Calculated properties

formula & symmetry & case & theory & remark & result \\
\hline
Sc$_6$Se$_5$S & C2/m & - & r²SCAN & - & Q$_{LSP}$ (−ε′/ε″) at 633 nm 0.65; α$_s$ (opaque sample) 48 %; T$_{vis}$ of a 10 nm film 61 %; width of the hyperbolic region 0.00 eV; ⟨ε$_2$^inter⟩ (800–2500 nm) 40 \\
Mg3ZnO4 & Pmmm & - & r²SCAN & - & root-mean-square displacement of Mg along one axis at 0 K 0.047 angstrom; root-mean-square displacement of Zn along one axis at 0 K 0.040 angstrom; root-mean-square displacement of O along one axis at 0 K 0.052 angstrom \\
rhodium aluminum fluoride RhAlF$_6$ & R$\bar{3}$ & - & PBEsol & doubtful & orientationally averaged effective hole mass (harmonic average) 6.193 m_e \\
Cs$_3$NpO$_4$(OH)$_2$·3H$_2$O & C2/c & - & r²SCAN & - & static dielectric constant κ 7.3 \\
La-Pt-Au-Ga compound La$_2$PtAu$_3$Ga$_4$ & P$\bar{4}$m2 & - & r²SCAN & - & 5d-projected local density of states at the Fermi level per eV per lanthanum atom 0.85; 4f-projected local density of states at the Fermi level per eV per lanthanum atom 0.089; 5d-projected local density of states at the Fermi level per eV per platinum atom 0.35; 5d-projected local density of states at the Fermi level per eV per gold atom 0.11; 4s-projected local density of states at the Fermi level per eV per gallium atom 0.042; 4p-projected local density of states at the Fermi level per eV per gallium atom 0.45 \\
silver manganese gallium selenide Ag$_2$MnGaSe$_4$ & I$\bar{4}$ & temp. 300 K & r2SCAN+rVV10 & metallic, and in good metals electrons carry most of the heat; the lattice part leaves out scattering by electrons, so may be too high & κ$_L$ along a 1.0 W/m·K; b-axis lattice thermal conductivity 1.0 W/m·K; c-axis phonon thermal conductivity k$_{ph}$ 1.0 W/m·K \\
CsY(SeO$_3$)Cl$_2$ & P2$_1$/c & - & r2SCAN+rVV10 & - & closest Se–O contact distance 1.67 angstrom; closest Y–O contact distance 2.27 angstrom; closest Y–Cl contact distance 2.63 angstrom; closest Cs–O contact distance 3.16 angstrom \\
ordered PtSe$_{0.25}$S$_{0.75}$ & P$\bar{4}$2m & gap: HSE06 & Meep, on r2SCAN with the gap of HSE06 & - & mask's best-focus shift between two pitches 8.2 nm; image contrast of the mask's dense lines 99.7 % \\
amorphous Al63Hf15Zr15Y7 oxynitride with 40% N & - & - & r2SCAN+rVV10 & a learned potential made the glass; this method failed its lab check; its conductivities tend to be low & κ$_{AF}$ at 100 K 0.404 W/m·K; κ$_{AF}$ at 150 K 0.606 W/m·K; κ$_{AF}$ at 200 K 0.762 W/m·K; κ$_{AF}$ at 250 K 0.878 W/m·K; κ$_{AF}$ at 400 K 1.08 W/m·K; κ$_{AF}$ at 500 K 1.14 W/m·K \\
ZnGa2Se4 & P-42m & Ga vacancy & r2SCAN with HSE06 band edges & further charges may be stable & zero-phonon transition energy for hole capture by the q = -1 defect 1.09 eV; relaxation energy for hole capture in charge state -1 0.32 eV; ⟨ħω⟩ (h⁺ capture, initial q = -1) 14 meV; lower bound on the HR factor for hole capture at charge -1 22.6; classical hole capture barrier from the configuration coordinate diagram (initial charge -1) 0.46 eV; free-to-bound emission peak (radiative hole capture, initial q = -1) 0.77 eV \\
elpasolite K$_2$NaCrF$_6$ & - & - & r2SCAN+U & - & K 3p orbital occupancy per atom 6.0; occupied K 3p band center relative to the valence band maximum -11.73 eV; Cr 3d orbital occupancy per atom 3.9; occupied Cr 3d band center relative to the valence band maximum -2.06 eV; F 2p orbital occupancy per atom 5.7; occupied F 2p band center relative to the valence band maximum -3.50 eV \\
Sn3Br4I2 & P-3m1 & +1% biaxial strain in the (0001) plane & HSE06 & - & calculated band gap 2.63 eV \\